Task: estimate the r2SCAN result for Ba5AuIn4 [P4/mmm].
Answer: unscreened intraband plasma energy 3.84 eV, lowest principal unscreened plasma frequency 3.19 eV, lowest plasmon energy 8.83 eV, plasmonic quality factor −ε1/ε2 at 633 nm 0.58, solar absorptivity of the opaque material 38 % and visible light transmittance of a 10 nm film 36 %

Task: estimate the r²SCAN+U result for La3Mn2Sb3O14 [R-3m].
Answer: density of states effective mass for electrons 0.29 m₀, effective density of states in the conduction band at 300 K 3.9e+18 cm^-3, energy of the next same-spin conduction band above the lowest conduction band 1.66 eV, energy offset to the CBM of the other spin channel 0.07 eV, hole effective mass 7.2 m₀ and DOS effective mass m*_DOS (holes) 8.1 m₀

Q: What does r²SCAN and HSE06 give for Ba2LaRuO6 [C2/m]?
A: The optical dielectric constant is 5.00, the ionic dielectric constant is 23.3, the refr. index is 2.24, the birefringence magnitude is 0.012, the sub-bandgap reflectance is 0.146 and the clamped-ion polarisability is 21.4 Å³ per formula unit.

Q: What does r2SCAN give for the (10-11) surface of MgB9N [R-3m] (ending in 3 B over B)?
A: The surface formation energy is 2.78 J m-2.

Q: What does HSE06 give for Ca4SnTe5 [I4/mmm]?
A: The calculated band-gap energy is 1.01 eV.

Task: estimate the r2SCAN result for Cd5ZnS4Se2 [Pmm2].
Answer: minimum optical phonon frequency ω_min at the Γ point (imaginary modes negative) 33.85 cm⁻¹, mean clamped-ion dielectric constant 5.842 and zero-frequency electronic refractive index (directional average) 2.417

Task: estimate the r2SCAN result for Au5CdSi [P4/mmm].
Answer: electron-phonon resistivity at 300 K 11.1 μΩ cm

Task: estimate the HSE06 result for (NH4)2V3O8 [P4bm].
Answer: size of the largest magnetic moment inside any vanadium atomic sphere 0.68 μB

Q: What does r2SCAN give for Pb4SnTeS4 [R3m]?
A: The formation enthalpy is -0.57 eV atom⁻¹.

Q: What does r²SCAN+rVV10 give for CsTlSn2F6 [Amm2]?
A: The density of states effective mass for electrons is 0.91 m₀, the effective density of states in the conduction band at 300 K is 2.2e+19 cm^-3, the energy distance from the lowest conduction band to the next is 0.68 eV, the hole effective mass is 1.4 m₀, the DOS effective mass m*_DOS (holes) is 2.0 m₀ and the effective DOS Nv (T = 300 K) is 7e+19 cm^-3.

Q: What does PET-MAD-S 1.6 (machine-learned potential) give for a B_i^0 center in Zr2Sn [I4/mcm] (zirconium-rich, 24 atoms/cell)?
A: The E_f is 0.57 eV.

Q: What does LDA give for NbNi4 [I4/m]?
A: The formation enthalpy is -0.25 eV atom⁻¹.

Task: estimate the r2SCAN result for NbMnNi6 [P4/mmm] (remark: metallic, and in good metals electrons carry most of the heat).
Answer: K/G 2.07, P-wave velocity VP 6.14 km/s, shear sound velocity 3.33 km/s, average sound velocity 3.71 km/s, T_Debye 488 K and minimum lattice thermal conductivity κ_min 1.4 W/(m·K)

Q: What does r2SCAN give for recoil-free γ-ray resonance absorption by ruthenium-99 in Sc4Ru2CuIn [R-3m]?
A: The isomeric shift of ruthenium referred to Ru metal is 0.05 mm/s, the eQV_zz(Ru) is -0.01 mm/s, the ruthenium electric field gradient (Vzz) is -0.084 ×10²¹ V/m² and the electric field gradient asymmetry η at the ruthenium nucleus is 0.00.

Task: estimate the r2SCAN result for Mg2Sn3O8 [C2/m].
Answer: mean atomic volume 12.4 Å³ per atom

Task: estimate the r²SCAN+rVV10 with HSE06 band edges result for Fm-3m TaC(100) on P4/mmm TlAlF4(001) (remark: this method failed a lab check: a barrier's change between two metals on one substrate).
Answer: electron injection barrier 1.82 eV and hole injection barrier 3.45 eV

Task: estimate the r²SCAN+U result for MgFeSi2O6 [C2/c].
Answer: energy above hull (E_hull) 32 meV atom⁻¹ and ρ 3.47 g/cm3

Task: estimate the r²SCAN+U result for Co2V2O7 [P2_1/c].
Answer: average electron effective mass 19.00 m₀

Q: What does r²SCAN+U+rVV10 give for RbScTiBr6 [C2/c]?
A: The energy above hull (E_hull) is 34 meV atom⁻¹ and the ρ is 3.53 g/cm3.

Q: What does r2SCAN give for SrPd2SnBi [P4/nmm]?
A: The calculated band-gap energy is 0.00 eV.

Q: What does r²SCAN+SOC give for ZnCrF6 [R-3]?
A: The spin magnetization μ₀M is 0.24 T.

Task: estimate the DD-RSH-CAM result for a Li_Mg center in norsethite BaMg(CO3)2 [R-3c] (remark: further charges may be stable).
Answer: transition level ε(0/-) measured from the VBM 2.04 eV and transition level ε(0/-) measured down from the CBM 7.03 eV

Q: What does r²SCAN+D3(BJ) give for Lu2ZrN2 [R-3m]?
A: The ρ is 9.988 g/cm3, the mean distance to the closest neighbouring atom is 2.304 Å, the unit-cell parameter a is 3.315 Å, the c is 24.58 Å and the Lu-site bond length averaged over the 3 nearest neighbours is 2.301 Å.

Q: What does r²SCAN+rVV10 give for amorphous 66ZnO-20WO3-14SiO2 (mol%) (remark: a learned potential made the glass)?
A: The mass density is 5.484 g/cm3, the Young modulus is 70.0 GPa, the average cation coordination number is 4.47, the bond length (mean) is 1.913 Å and the energy of formation is -2.02 eV atom⁻¹.